crystal & space group & case & functional & remark & result \\
\hline
Sr2ScAuO6 & Fm-3m & on the lattice of Ba2ScAuO6 & DFT-PBEsol & - & lowest optical phonon at the zone centre (negative if imaginary) -139.7 cm⁻¹; mean electronic relative permittivity 6.058; long-wavelength refractive index (mean over directions) 2.461; birefringence (extraordinary less ordinary index) 0.000 \\
a-In$_{0.79}$Zn$_{0.11}$Zr$_{0.1}$O$_{1.495}$ & - & - & r²SCAN+rVV10 & a learned potential made the glass & mean Born charge (In) 3.26 e; mean Born charge (O) -2.21 e; mean Born charge (Zn) 2.14 e; mean Born charge (Zr) 4.95 e \\
(1 0 1)-oriented monoclinic AgRhS$_2$O$_8$ surface & C2/m & outermost layer O, subsurface 3 O, from the bulk band edges & DFT-HSE06 & - & surface ionization energy 8.17 eV \\
monoclinic Fe$_2$Ba$_2$O$_5$ & C2/c & - & DFT-HSE06 & - & computed band gap 4.38 eV \\
trigonal WHfSe$_2$Te$_2$ & P3m1 & lattice fixed to that of VWSe$_2$Te$_2$ & MS-PBEl & - & density of states within about 0.2 eV of the Fermi level 0.382 states/eV per atom \\
cubic IrPS & P2$_1$3 & N$_{\mathrm{S}}$ defect & r²SCAN with HSE06 band edges & - & unpaired electrons (charge 0) 1; unpaired electrons (charge -1) 0.00 \\
tetragonal MoVNb$_6$ & I4/mmm & - & DFT-r2SCAN & - & site moments (V) 1.41 μB \\
nickelaustinite CaNiAsO$_5$H & - & - & r²SCAN+U & - & rms displacement along one axis at 0 K (Ca) 0.050 Å; rms displacement along one axis at 0 K (Ni) 0.040 Å; rms displacement along one axis at 0 K (H) 0.124 Å; rms displacement along one axis at 0 K (As) 0.034 Å; rms displacement along one axis at 0 K (O) 0.057 Å \\
hexagonal Ni$_9$BaP$_5$ & P6$_3$/mmc & - & DFT-r2SCAN & - & density 6.96 g/cm³; energy above competing phases -36 meV/atom; cohesive energy 4.76 eV/atom; states at Fermi level 0.55 per eV per atom \\
tetragonal PdRh$_2$V & P4/mmm & - & DFT-r2SCAN & - & mean Bader charge (V) 1.28 e; mean Bader charge (Rh) -0.43 e; mean Bader charge (Pd) -0.43 e \\
monoclinic In$_2$Sr$_3$Ge$_4$ & C2/m & - & DFT-r2SCAN & - & electrons per atom (filled shells, Ge 4p) 3.3; band centre from the Fermi level (filled shells, Ge 4p) -2.44 eV \\
monoclinic RhPbH$_2$F$_8$ & C2/m & - & r²SCAN+rVV10 & - & computed least direct gap 0.35 eV; computed band gap with spin-orbit coupling 0.21 eV \\